Simulation summary

Crystal; Symmetry; Functional; Computed minimum direct energy gap [eV]
MnMgF₄; Cmmm; HSE; 5.15